With r2SCAN, we obtain for Nb3 Pd1 Ta4 (space group #123) a bare plasma frequency ω_pl of 5.69 eV, a r.m.s. Fermi speed of 4.91 ×10⁵ m/s, a ρ_0λ product of 8.00 ×10⁻¹⁶ Ω m², a lowest free-carrier plasma energy of 4.41 eV, a Drude plasma energy (maximum over directions) of 6.23 eV and a ρ × λ (best axis) of 6.58 ×10⁻¹⁶ Ω m².